{"compound": "TlYSiS4", "space_group": "P21/m", "method": "r²SCAN+rVV10", "energy separation between the two highest valence bands [eV]": 0.11}
{"compound": "hexagonal CsBC₅", "space_group": "P6̄m2", "method": "HSE06 hybrid DFT", "ΔHf [eV/atom]": -0.10}
{"compound": "Ga3Al4As7", "space_group": "R3m", "method": "r2SCAN meta-GGA", "remark": "without LO-TO splitting", "highest Γ-point phonon frequency [1/cm]": 388}
{"compound": "tetragonal MgZrRh", "space_group": "P4/nmm", "method": "r2SCAN meta-GGA", "mean atomic volume [A^3/atom]": 18.2}
{"compound": "Na2RuTeO6", "space_group": "R3", "method": "r2SCAN meta-GGA", "formation energy relative to the convex hull [meV per atom]": 0.0, "cohesion energy [eV/atom]": 4.24, "density [g/cm3]": 4.88, "spin-orbit-corrected formation energy per atom [eV/atom]": -1.452}
{"compound": "AgBiP2S6", "space_group": "P-1", "system": "N on S's site, site 2i at 0.32 0.3 0.03", "method": "r²SCAN+rVV10 with HSE06 band edges", "remark": "further charges may be stable", "unpaired-electron count n_unp at a net charge of 0": 1, "unpaired-electron count n_unp at a net charge of -1": 0.00}
{"compound": "orthorhombic Au₂ZnSn", "space_group": "Pmmn", "method": "r2SCAN meta-GGA", "minimum gold–zinc bond distance d_min [Å]": 2.66, "minimum gold–tin bond distance d_min [Å]": 2.82}
{"compound": "Al₀.₅₆₂₅Ga₀.₄₃₇₅As₀.₅₆₂₅Sb₀.₄₃₇₅/GaAs₁₋ₓSbₓ (x = 0.375) heterojunction on a (001) InP substrate", "method": "HSE06 with spin–orbit coupling", "conduction-band offset (GaAs₀.₆₂₅Sb₀.₃₇₅ minus Al₀.₅₆₂₅Ga₀.₄₃₇₅As₀.₅₆₂₅Sb₀.₄₃₇₅) [eV]": -0.540, "valence-band offset (Al₀.₅₆₂₅Ga₀.₄₃₇₅As₀.₅₆₂₅Sb₀.₄₃₇₅ minus GaAs₀.₆₂₅Sb₀.₃₇₅) [eV]": -0.281, "computed Eg(Al₀.₅₆₂₅Ga₀.₄₃₇₅As₀.₅₆₂₅Sb₀.₄₃₇₅) [eV]": 1.457, "computed Eg(GaAs₀.₆₂₅Sb₀.₃₇₅) [eV]": 0.637}